MACE-MPA-0 (machine-learned potential) run on Sn1 Te4 Zr1 in Imma, no. 74 finished: unit cell volume (24 atoms) = 835.6 Å³
HSE06 run on CsRbCa2As2 in P4mm finished: unit cell volume = 218.4 Å³, number of atoms in the cell = 6
HSE06 run on Hg1 Mg1 Te4 Zn2 in I4̄, no. 82 finished: unit cell volume (16 atoms) = 505.8 Å³, volume per atom = 31.61 Å³
r2SCAN run on scandium fluoride in Pnna, no. 52 finished: unit cell volume (16 atoms) = 259.5 Å³
HSE06 run on rubidium aluminate in Fd3̄m, no. 227 finished: unit cell volume (32 atoms) = 518.4 Å³
HSE06 run on SnO(SO4) in C2/c finished: unit cell volume = 373.0 Å³, number of atoms in the cell = 28, volume per atom = 13.32 Å³
r2SCAN run on O4 S3 Se1 Th4 in I4mm, no. 107 finished: unit cell volume (Z = 2) = 436.9 Å³, volume per atom = 18.20 Å³
PBEsol run on Cd1 O6 Si2 Zn1 in Cm, no. 8 finished: unit cell volume (20 atoms) = 192.5 Å³, volume per atom = 9.625 Å³
PET-MAD-S 1.6 (machine-learned potential) run on HgSiBi2 in P3m1 finished: unit cell volume = 139.6 Å³, number of formula units Z = 1, volume per atom = 34.90 Å³
PBEsol run on TiAl3 in P4/mmm finished: unit cell volume = 64.57 Å³, number of formula units Z = 1, volume per atom = 16.14 Å³
PBE run on Cl5 Cs3 Mg1 in I4/mcm, no. 140 finished: unit cell volume (Z = 4) = 1376 Å³
TM run on O6 Pb1 Sr2 Zr1 in C2/m, no. 12 finished: unit cell volume = 288.5 Å³, number of formula units Z = 2